Simulation summary

Calculations on SrCO$_3$ (space group R3m) with r2SCAN+rVV10 yield a magnetic moment per atom of 0.00 μB/atom.